| Crystal | Symmetry | Theory | Result |
|---|---|---|---|
| CaMg14Zr | P4/mmm | r²SCAN | maximum ρλ over the transport axes 22.5 ×10⁻¹⁶ Ω m² |
| Cu4Zn3 | I4/mmm | r²SCAN | maximum ρλ over the transport axes 8.15 ×10⁻¹⁶ Ω m² |
| ScInO | R-3m | r²SCAN | maximum ρλ over the transport axes 48.0 ×10⁻¹⁶ Ω m² |
| TiNb3Ga2N2 | P3m1 | r²SCAN | maximum ρλ over the transport axes 90.4 ×10⁻¹⁶ Ω m² |
| TiVP | Pnma | r²SCAN | maximum ρλ over the transport axes 25.3 ×10⁻¹⁶ Ω m² |
| Ti2Pd8Zn | C2/m | r²SCAN | maximum ρλ over the transport axes 20.0 ×10⁻¹⁶ Ω m² |
| PtAuZn2 | Cmmm | r²SCAN | maximum ρλ over the transport axes 15.1 ×10⁻¹⁶ Ω m² |
| Pd4Cu5Au | P4/mmm | r²SCAN | maximum ρλ over the transport axes 13.8 ×10⁻¹⁶ Ω m² |
| Mg4PdIn | I4/mcm | r²SCAN | maximum ρλ over the transport axes 16.4 ×10⁻¹⁶ Ω m² |
| Cs3YTh2Se6 | C2/m | r²SCAN+rVV10 | maximum ρλ over the transport axes 85.9 ×10⁻¹⁶ Ω m² |
| V4CrGa | C2/m | r²SCAN | maximum ρλ over the transport axes 31.4 ×10⁻¹⁶ Ω m² |
| WIr5Ga4 | P4/mmm | r²SCAN | maximum ρλ over the transport axes 14.2 ×10⁻¹⁶ Ω m² |
| Ti3Pt2Ga3 | P-62m | r²SCAN | maximum ρλ over the transport axes 23.5 ×10⁻¹⁶ Ω m²; degree of transport spin polarisation -4 % |
| Ag6ScF12 | R-3 | r²SCAN | maximum ρλ over the transport axes 194 ×10⁻¹⁶ Ω m²; degree of transport spin polarisation -100 % |
| MnPt6Sb | P4/mmm | r²SCAN | maximum ρλ over the transport axes 50.6 ×10⁻¹⁶ Ω m² |
| Eu3IrO7 | Cmcm | r²SCAN | maximum ρλ over the transport axes 120 ×10⁻¹⁶ Ω m²; degree of transport spin polarisation 100 % |
| HfTa2Ru3 | P4/mmm | r²SCAN | maximum ρλ over the transport axes 13.5 ×10⁻¹⁶ Ω m²; degree of transport spin polarisation 17 % |
| Hf5Fe4Ru | P4/mmm | r²SCAN | maximum ρλ over the transport axes 48.0 ×10⁻¹⁶ Ω m² |
| Pt2AgGe4 | C2/m | r²SCAN | maximum ρλ over the transport axes 26.4 ×10⁻¹⁶ Ω m² |
| Zr2PSe2 | R-3m | r²SCAN+rVV10 | maximum ρλ over the transport axes 127 ×10⁻¹⁶ Ω m² |
| CaY4Mg5 | P4/mmm | r²SCAN | maximum ρλ over the transport axes 22.3 ×10⁻¹⁶ Ω m²; degree of transport spin polarisation 4 % |
| Ti4SnC2As | P-6m2 | r²SCAN | maximum ρλ over the transport axes 90.7 ×10⁻¹⁶ Ω m² |
| Hf8Ti2FeSb5 | I422 | r²SCAN | maximum ρλ over the transport axes 44.1 ×10⁻¹⁶ Ω m²; degree of transport spin polarisation -6 % |
| Zr5C4O | Immm | r²SCAN | maximum ρλ over the transport axes 35.5 ×10⁻¹⁶ Ω m² |